Calculations on Sn on Bi's site in Cs5BiMo4O16 (C2/c) with r2SCAN with HSE06 band edges yield an ε(+/-) − E$_v$ of 3.10 eV and an E$_c$ − ε(+/-) of 1.77 eV.
With HSE06 hybrid DFT, we obtain for Cr on Ga's site in CuPt-ordered Ga2AsP (R3m) (site 3a at 0 0 0) an ε(+/0) − E$_v$ of 0.14 eV, an E$_c$ − ε(+/0) of 1.71 eV, an ε(0/-) − E$_v$ of 0.83 eV, an E$_c$ − ε(0/-) of 1.03 eV, an ε(-/2-) − E$_v$ of 1.77 eV and an E$_c$ − ε(-/2-) of 0.09 eV.
With HSE06 hybrid DFT, we obtain for Nb replacing Sn (Nb$_\text{Sn}$) in SnS$_2$ (#166) (6c (0, 0, 0.44)) an ε(+/0) − E$_v$ of 1.08 eV and an E$_c$ − ε(+/0) of 1.19 eV.
Calculations on Be vacancy in ZnBe2Se3 (Cc) (site 4a at 0.0 0.25 0.5) with r2SCAN with HSE06 band edges yield an ε(-/2-) − E$_v$ of 1.34 eV and an E$_c$ − ε(-/2-) of 2.19 eV.
Calculations on a Ti interstitial (Ti$_\text{i}$) in ilmenite-type TiZnO$_3$ (#148) with DD-RSH-CAM yield an ε(4+/3+) − E$_v$ of 3.31 eV, an E$_c$ − ε(4+/3+) of 2.75 eV, an ε(3+/2+) − E$_v$ of 4.07 eV and an E$_c$ − ε(3+/2+) of 2.00 eV.
Calculations on interstitial H (H$_\text{i}$) in sulvanite-type TaCu$_3$Te$_4$ with DD-RSH-CAM yield an ε(+/0) − E$_v$ of 0.63 eV, an E$_c$ − ε(+/0) of 1.23 eV, an ε(0/-) − E$_v$ of 0.83 eV and an E$_c$ − ε(0/-) of 1.02 eV.
With HSE06 hybrid DFT, we obtain for Ca on Sb's site in PbSb2O6-type CaSb2O6 (P-31m) an ε(2-/3-) − E$_v$ of 2.82 eV and an E$_c$ − ε(2-/3-) of 1.96 eV.
Calculations on Ni replacing In (Ni$_\text{In}$) in a-In$_2$O$_3$ (site-averaged) with HSE06 hybrid DFT (remark: this method failed its lab check; a learned potential made the glass) yield an ε(0/-) − E$_v$ of 1.44 eV and an E$_c$ − ε(0/-) of 0.68 eV.